[DFT-r2SCAN] Ba2Sn3Sb (Fmmm): reflectance (450 nm) = 44 %, reflectance (550 nm) = 47 %, reflectance (633 nm) = 41 %, reflectance (650 nm) = 42 %
[r2SCAN+rVV10] BiIn (P6_3/m, #176): reflectance (450 nm) = 76 %, reflectance (550 nm) = 76 %, reflectance (633 nm) = 73 %, reflectance (650 nm) = 73 %